Calculated properties

formula  space group  method  remark  result
C14 TaMn2  -  MACE-MPA-0 (machine-learned potential)  -  cell volume V (Z = 4) 156.5 Å³
NiZnAl  P42/mmc, No. 131  HSE06 hybrid DFT  -  conventional cell volume 89.06 Å³; number of formula units Z 2
PtMn  P4/mmm  GGA-PBEsol  not the ground state  conventional cell volume 28.90 Å³; number of formula units Z 1
Co4Ag4CuRu3  Cm, No. 8  GGA-PBEsol  -  volume of the conventional unit cell (24 atoms) 324.8 Å³
NdCo2Ru2B4  P-4, No. 81  r²SCAN+rVV10  -  unit-cell volume 206.3 Å³; number of formula units Z 2
Ge2C3  R-3m  GFN1-xTB (tight binding)  -  unit cell volume (hexagonal axes) 343.5 Å³; number of atoms in the cell 30; volume per atom 11.45 Å³
Tm2CdGe2  P4/mbm, No. 127  r2SCAN meta-GGA  -  conventional cell volume 213.2 Å³; number of formula units Z 2
Sn4Ge9Si3  P3m1, No. 156  r2SCAN meta-GGA  -  volume of the conventional unit cell (16 atoms) 402.5 Å³; volume per atom 25.16 Å³
InGa3Sb4  P-43m  r2SCAN meta-GGA  -  unit cell volume 243.1 Å³; number of atoms in the cell 8; volume per atom 30.39 Å³
double perovskite La2CoRuO6  -  GGA-PBE  -  unit cell volume 251.0 Å³; number of formula units Z 2
Sr3CaRh6Mg2  R3m  GGA-PBEsol  -  unit-cell volume (hexagonal axes) 691.0 Å³; number of formula units Z 3
C4H12Br6O4Ta2  P-1, No. 2  rVV10  -  volume of the unit cell (Z = 1) 410.3 Å³